When NaCuZr$_{2}$F$_{11}$ in #2 is calculated with r2SCAN meta-GGA, the unit cell volume is 209.8 Å³ and the number of atoms in the cell is 15.

We ran DFT (PBEsol) on Hg$_{2}$Cd$_{2}$SeTe$_{3}$ in #38 and found that its unit cell volume is 525.3 Å³ and its number of formula units Z is 2.

We ran SevenNet-l3i5 (machine-learned potential) on Hf$_{2}$FeCo$_{2}$ in #71 and found that its unit cell volume is 151.7 Å³ and its number of formula units Z is 2.

We ran DFT (PBEsol) on SrLa$_{2}$SnO$_{6}$ in #148 and found that its unit cell volume (hexagonal axes) is 464.5 Å³ and its number of atoms in the cell is 30.

When Au$_{3}$In$_{2}$ in #166 is calculated with DFT-LDA, the unit cell volume (hexagonal axes) is 313.7 Å³, the number of atoms in the cell is 15 and the volume per atom is 20.91 Å³.

We ran rVV10 on ScB$_{3}$N$_{4}$ in #44 and found that its unit cell volume is 160.2 Å³ and its number of formula units Z is 2.

We ran r2SCAN+rVV10 on Na3Sc3Zr2Se10 in C2/m and found that its unit cell volume (Z = 2) is 893.5 Å³.

When KCu4S3 in P4/mmm is calculated with HSE03, the unit cell volume is 142.1 Å³ and the number of atoms in the cell is 8.

We ran MACE-MPA-0+D3(BJ) (machine-learned potential) on Sr2SiGeH12 in R-3m and found that its unit cell volume (hexagonal axes) is 495.4 Å³ and its number of formula units Z is 3.

When MgCNi3 in Pm-3m is calculated with DFT-LDA, the unit cell volume is 52.25 Å³ and the number of atoms in the cell is 5.

We ran DFT (PBEsol) on Fe$_{5}$Be$_{6}$Zn$_{2}$ in #166 and found that its unit cell volume (hexagonal axes) is 368.5 Å³ and its number of formula units Z is 3.

We ran r2SCAN+U on K2MnRuO4 in P2/m and found that its unit cell volume is 104.6 Å³, its number of formula units Z is 1 and its volume per atom is 13.07 Å³.

We ran DFT (PBE) on LaCuZnAs$_{2}$ in #156 and found that its unit cell volume is 107.5 Å³, its number of atoms in the cell is 5 and its volume per atom is 21.50 Å³.

We ran PET-OMat-S (machine-learned potential) on MnCo4Ga5 in P4/mmm and found that its unit cell volume (10 atoms) is 122.8 Å³ and its volume per atom is 12.28 Å³.

When BaLaS$_{2}$F in #129 is calculated with r2SCAN meta-GGA, the unit cell volume (10 atoms) is 261.6 Å³.

When In$_{2}$AlGaN$_{3}$P in #8 is calculated with DFT (PBEsol), the unit cell volume (16 atoms) is 242.6 Å³ and the volume per atom is 15.16 Å³.

When CuMn2(PO4)2 in P21/c is calculated with r2SCAN+U, the unit cell volume (26 atoms) is 311.2 Å³ and the volume per atom is 11.97 Å³.

When Li$_{2}$RuIn in #216 is calculated with r2SCAN meta-GGA, the unit cell volume is 246.3 Å³ and the number of atoms in the cell is 16.

When cubic K$_{2}$AgSbCl$_{6}$ is calculated with DFT (PBE), the unit cell volume is 1222 Å³ and the number of atoms in the cell is 40.

When TbCoSn in #62 is calculated with DFT (PBE), the unit cell volume is 246.0 Å³, the number of atoms in the cell is 12 and the volume per atom is 20.50 Å³.

When HfNi$_{2}$Si$_{2}$ in #139 is calculated with r2SCAN meta-GGA, the unit cell volume is 133.1 Å³, the number of atoms in the cell is 10 and the volume per atom is 13.31 Å³.

When CsAuHgO2 in Cmme is calculated with r2SCAN meta-GGA, the unit cell volume is 449.5 Å³, the number of atoms in the cell is 20 and the volume per atom is 22.47 Å³.

We ran r2SCAN meta-GGA on L11 NiCu in #166 and found that its unit cell volume (hexagonal axes, 6 atoms) is 65.28 Å³.

When Sc$_{2}$HfNiIr$_{2}$Al$_{3}$ in #38 is calculated with r2SCAN meta-GGA, the unit cell volume (18 atoms) is 297.2 Å³ and the volume per atom is 16.51 Å³.

When Ga$_{2}$SeS in #160 is calculated with rev-vdW-DF2, the unit cell volume (hexagonal axes) is 278.9 Å³ and the number of formula units Z is 3.

We ran r2SCAN meta-GGA on Rb$_{2}$NbBr$_{4}$I$_{2}$ in #139 and found that its unit cell volume is 656.5 Å³ and its number of formula units Z is 2.

We ran SevenNet-0 (machine-learned potential) on rutile MgF$_{2}$ and found that its unit cell volume is 67.73 Å³ and its number of formula units Z is 2.

When Pb$_{2}$F$_{3}$Cl in #160 is calculated with DFT (PBE), the unit cell volume (hexagonal axes, Z = 3) is 393.0 Å³.

When Li$_{2}$BaSi$_{4}$ in #46 is calculated with r2SCAN+D4, the unit cell volume is 1298 Å³ and the number of atoms in the cell is 56.

When GeIBr in C2/m is calculated with DFT-LDA, the unit cell volume (12 atoms) is 367.6 Å³.

We ran PBEsol+D3 on AlIn$_{3}$O$_{6}$ in #146 and found that its unit cell volume (hexagonal axes) is 342.5 Å³ and its number of formula units Z is 3.

We ran r2SCAN+SOC on MgAu$_{3}$ in #194 and found that its unit cell volume is 137.0 Å³ and its number of formula units Z is 2.